First-principles data

At the r2SCAN+U level, Ni2HfO5 (space group R-3m) shows a unit-cell volume (hexagonal axes) of 283.9 Å³ and a number of atoms in the cell of 24.

According to DFT (PBEsol), K6NbVSe8 (space group R3) has a unit cell volume (hexagonal axes) of 1482 Å³ and a number of formula units Z of 3.

At the r2SCAN meta-GGA level, Pb2ZrSnO6 (space group I4/m) shows a unit-cell volume of 276.9 Å³, a number of atoms in the cell of 20 and a volume per atom of 13.84 Å³.

According to r2SCAN+U, KCrO2 (space group P63/mmc) has a volume of the conventional unit cell (8 atoms) of 95.84 Å³.

At the mBEEF level, InAl3BAs5 (space group R3m) shows a volume of the conventional unit cell (hexagonal axes) of 662.8 Å³ and a number of atoms in the cell of 30.

At the MACE-MPA-0 (machine-learned potential) level, Ba2Au3 (space group R-3m) shows a volume of the conventional unit cell (hexagonal axes) of 502.4 Å³, a number of atoms in the cell of 15 and a volume per atom of 33.50 Å³.

At the HSE03 level, Hf3Ge2 (space group P4/mbm) shows a unit-cell volume (10 atoms) of 188.9 Å³.

At the DFT (PBEsol) level, Zr5Al (space group Cmmm) shows a unit cell volume (12 atoms) of 252.3 Å³.